Calculated properties

Calculations on alpha-Cs3Sb2Cl9 (space group P321) with DFT (r2SCAN) yield a volume of the unit cell of 473.5 Å³ and a number of formula units Z of 1.
With DFT (r2SCAN), we obtain for NaSi2BO6 (space group P1) a volume of the unit cell (20 atoms) of 234.0 Å³ and a volume per atom of 11.70 Å³.
With DFT (r2SCAN), we obtain for Sr5Al (space group R32) a volume of the unit cell (hexagonal axes, Z = 3) of 821.6 Å³.
With r2SCAN+rVV10, we obtain for Pd5SnSe2 (space group I4/mmm) a volume of the unit cell (16 atoms) of 288.0 Å³.
Calculations on Ca2Cu5Al2 (space group P4/mmm) with DFT-PBEsol yield a volume of the unit cell (9 atoms) of 153.0 Å³.
With r2SCAN+rVV10, we obtain for LaAsS (space group Pnma) a volume of the unit cell of 284.5 Å³, a number of atoms in the cell of 12 and a volume per atom of 23.71 Å³.
With DFT (r2SCAN), we obtain for Zn3Fe2Al4Te12 (space group I-42m) a volume of the unit cell of 1281 Å³, a number of formula units Z of 2 and a volume per atom of 30.51 Å³.
With r2SCAN+rVV10, we obtain for LiHfI4 (space group P-1) a volume of the unit cell of 396.7 Å³, a number of atoms in the cell of 12 and a volume per atom of 33.06 Å³.
With CHGNet 0.3.0 (machine-learned potential), we obtain for cubic Laves phase LaAl2 (space group Fd-3m) a volume of the unit cell (24 atoms) of 539.6 Å³.
Calculations on Ca3Pb (space group Pm-3m) with DFT (r2SCAN) yield a volume of the unit cell of 128.1 Å³ and a number of atoms in the cell of 4.
With DFT-PBE, we obtain for CsCl-type AlPd a volume of the unit cell (2 atoms) of 29.10 Å³.
With PET-OMat-S+D3(BJ) (machine-learned potential), we obtain for GaAlP2 (space group C2/m) a volume of the unit cell of 328.3 Å³, a number of formula units Z of 4 and a volume per atom of 20.52 Å³.